DFT results

## Ca6STeSe4 (No. 12)
PBEsol results
remark: doubtful
mean electron mass: 0.37 m_e